Q: What does MACE-MPA-0 (machine-learned potential) give for Ba1 Sr1 Te2 (No. 166)?
A: The volume of the conventional unit cell (hexagonal axes) is 491.7 Å³ and the number of atoms in the cell is 12.

Task: estimate the DFT (PBE) result for Cl2 Cs1 I1 (No. 166).
Answer: cell volume (hexagonal axes) 469.6 Å³, number of formula units Z 3 and volume per atom 39.13 Å³